Computed values

CoGaGe (Pnma, No. 62) was studied in PBEsol+DMFT at 600 K with a fixed double counting, where its proportion of states on the magnetic ions at the poorer edge of the DMFT band gap, defined as 0 if the gap is absent or set by a broad band equals 0.00 % and its electronic heat capacity coefficient by DMFT equals 6.51 mJ/(mol K²).
Within PBEsol+DMFT at 600 K with a fixed double counting, ZrTi3N4 (Cmmm, No. 65) is found to have a proportion of states on the magnetic ions at the poorer edge of the DMFT band gap, defined as 0 if the gap is absent or set by a broad band of 0.00 % and an electronic heat capacity coefficient by DMFT of 9.52 mJ/(mol K²).
CoRh2 (Immm, No. 71) (double counting: fixed, bands: pbesol, kelvin: 600) was studied in PBEsol+DMFT at 600 K with a fixed double counting, where its proportion of states on the magnetic ions at the poorer edge of the DMFT band gap, defined as 0 if the gap is absent or set by a broad band equals 0.00 % and its electronic heat capacity coefficient by DMFT equals 23.1 mJ/(mol K²).
Ti3CrMn2C (Fd-3m, No. 227) (double counting: fixed, bands: pbesol, kelvin: 600) was studied in PBEsol+DMFT at 600 K with a fixed double counting, where its proportion of states on the magnetic ions at the poorer edge of the DMFT band gap, defined as 0 if the gap is absent or set by a broad band equals 0.00 % and its electronic heat capacity coefficient by DMFT equals 30.8 mJ/(mol K²).
Within PBEsol+DMFT at 600 K with a fixed double counting, Ti6VFe5N2 (R-3m) (double counting: fixed, bands: pbesol, kelvin: 600) is found to have a proportion of states on the magnetic ions at the poorer edge of the DMFT band gap, defined as 0 if the gap is absent or set by a broad band of 0.00 % and an electronic heat capacity coefficient by DMFT of 83 mJ/(mol K²).
Within PBEsol+DMFT at 600 K with a fixed double counting, V3CP (Cmcm) is found to have a proportion of states on the magnetic ions at the poorer edge of the DMFT band gap, defined as 0 if the gap is absent or set by a broad band of 0.00 % and an electronic heat capacity coefficient by DMFT of 11.55 mJ/(mol K²).
Within PBEsol+DMFT at 600 K with a fixed double counting, shandite-type Ni3In2S2 is found to have a proportion of states on the magnetic ions at the poorer edge of the DMFT band gap, defined as 0 if the gap is absent or set by a broad band of 0.00 % and an electronic heat capacity coefficient by DMFT of 7.07 mJ/(mol K²).
GdNi2P2 (I4/mmm) was studied in PBEsol+DMFT at 600 K with a fixed double counting, where its proportion of states on the magnetic ions at the poorer edge of the DMFT band gap, defined as 0 if the gap is absent or set by a broad band equals 0.00 % and its electronic heat capacity coefficient by DMFT equals 4.65 mJ/(mol K²).
Within r²SCAN+DMFT at 600 K with a fixed double counting, V4AlSn (P4/mmm) (double counting: fixed, bands: r2scan, kelvin: 600) is found to have a proportion of states on the magnetic ions at the poorer edge of the DMFT band gap, defined as 0 if the gap is absent or set by a broad band of 0.00 % and an electronic heat capacity coefficient by DMFT of 11.04 mJ/(mol K²).
Within PBEsol+DMFT at 600 K with a fixed double counting, NbNiAs2 (Pnma, No. 62) is found to have a proportion of states on the magnetic ions at the poorer edge of the DMFT band gap, defined as 0 if the gap is absent or set by a broad band of 0.00 % and an electronic heat capacity coefficient by DMFT of 4.04 mJ/(mol K²).
Mg3Hf2Ni2 (Cmmm, No. 65) was studied in PBEsol+DMFT at 600 K with a fixed double counting, where its proportion of states on the magnetic ions at the poorer edge of the DMFT band gap, defined as 0 if the gap is absent or set by a broad band equals 0.00 % and its electronic heat capacity coefficient by DMFT equals 7.91 mJ/(mol K²).
Within r²SCAN+DMFT at 600 K with a fixed double counting, Ti5SnSb2 (I4/mcm, No. 140) is found to have a proportion of states on the magnetic ions at the poorer edge of the DMFT band gap, defined as 0 if the gap is absent or set by a broad band of 0.00 % and an electronic heat capacity coefficient by DMFT of 23.68 mJ/(mol K²).
Within r²SCAN+DMFT at 600 K with a fixed double counting, V5Al2C3 (R-3m, No. 166) is found to have a proportion of states on the magnetic ions at the poorer edge of the DMFT band gap, defined as 0 if the gap is absent or set by a broad band of 0.00 % and an electronic heat capacity coefficient by DMFT of 14.1 mJ/(mol K²).
Experiment gives TiSi2 (face-centred orthorhombic, Fddd) a Sommerfeld coefficient of 3.36 mJ/(mol K²) (single crystal, low-temperature heat capacity). Within PBEsol+DMFT at 600 K with a fixed double counting, C54 TiSi2 (Fddd) (double counting: fixed, bands: pbesol, kelvin: 600) is found to have a proportion of states on the magnetic ions at the poorer edge of the DMFT band gap, defined as 0 if the gap is absent or set by a broad band of 0.00 % and an electronic heat capacity coefficient by DMFT of 2.94 mJ/(mol K²).
Within PBEsol+DMFT at 600 K with a fixed double counting, HfTi3 (R-3m) (double counting: fixed, bands: pbesol, kelvin: 600) is found to have a proportion of states on the magnetic ions at the poorer edge of the DMFT band gap, defined as 0 if the gap is absent or set by a broad band of 0.00 % and an electronic heat capacity coefficient by DMFT of 24.8 mJ/(mol K²).
V5Fe4B2 (Cmmm, No. 65) (double counting: fixed, bands: r2scan, kelvin: 600) was studied in r²SCAN+DMFT at 600 K with a fixed double counting, where its proportion of states on the magnetic ions at the poorer edge of the DMFT band gap, defined as 0 if the gap is absent or set by a broad band equals 0.00 % and its electronic heat capacity coefficient by DMFT equals 92 mJ/(mol K²).